Q: What does r²SCAN+U give for H2MnO7P2 (C2/c)?
A: The energy above hull (E_hull) is 0.0 meV atom⁻¹ and the density ρ is 2.96 g/cc.

Q: What does r2SCAN meta-GGA give for BCuS2 (I-42d)?
A: The C11 is 189 GPa, the C12 is 88.6 GPa, the C13 is 93.6 GPa, the C33 is 180 GPa, the C44 is 87.7 GPa and the C66 is 96.4 GPa.